First-principles data

formula & symmetry & theory & net moment [μB/formula unit] \\
\hline
cadmium aluminum protactinium oxide (Cd2AlPaO6) & P2_1/c & DFT (r2SCAN) & 0.00 \\